First-principles data

Formula & Space group & Functional & Result \\
\hline
tetragonal Zr4ZnGa & P4/mcc & r2SCAN meta-GGA & field gradient Vzz (Zr) 4.87 ×10²¹ V/m²; field gradient's asymmetry (Zr) 0.95; quadrupole coupling size (Zr) 20.7 MHz; highest NQR line (Zr) 5.53 MHz; field gradient Vzz (Zn) 5.65 ×10²¹ V/m²; field gradient's asymmetry (Zn) 0.00 \\
monoclinic Pd3GaSn & P2_1/m & r2SCAN meta-GGA & field gradient Vzz (Ga) -5.09 ×10²¹ V/m²; field gradient's asymmetry (Ga) 0.95; quadrupole coupling size (Ga) 21.0 MHz; highest NQR line (Ga) 12.0 MHz; field gradient Vzz (Sn) -12.3 ×10²¹ V/m²; field gradient's asymmetry (Sn) 0.10 \\
Np2Sb & P63/mmc & r2SCAN meta-GGA & field gradient Vzz (Sb) -19.7 ×10²¹ V/m²; field gradient's asymmetry (Sb) 0.00; quadrupole coupling size (Sb) 259 MHz; highest NQR line (Sb) 77.8 MHz \\
monoclinic K2ThSe3 & C2/m & r2SCAN+rVV10 & field gradient Vzz (Th) 3.68 ×10²¹ V/m²; field gradient's asymmetry (Th) 0.38; quadrupole coupling size (Th) 276 MHz; highest NQR line (Th) 80.7 MHz \\
monoclinic FrKMnCl4 & P2_1/m & r2SCAN+U+rVV10 & field gradient Vzz (Fr) 7.87 ×10²¹ V/m²; field gradient's asymmetry (Fr) 0.68; field gradient Vzz (K) -1.21 ×10²¹ V/m²; field gradient's asymmetry (K) 0.86; quadrupole coupling size (K) 1.77 MHz; highest NQR line (K) 0.990 MHz \\
hexagonal GdYO2 & P6_3/mmc & r2SCAN meta-GGA & field gradient Vzz (O) -2.19 ×10²¹ V/m²; field gradient's asymmetry (O) 0.05; quadrupole coupling size (O) 1.36 MHz; highest NQR line (O) 0.407 MHz \\
Nd3GaO6 & Cmc21 & r2SCAN meta-GGA & field gradient Vzz (Ga) -3.99 ×10²¹ V/m²; field gradient's asymmetry (Ga) 0.34; quadrupole coupling size (Ga) 16.5 MHz; highest NQR line (Ga) 8.41 MHz \\
Sc2AgSi2 & P4/mbm & r2SCAN meta-GGA & field gradient Vzz (Si) -3.36 ×10²¹ V/m²; field gradient's asymmetry (Si) 0.27 \\